DFT results

Calculations on RbGaH2 (Pnma) with HSE06 yield a computed electronic band gap of 1.78 eV.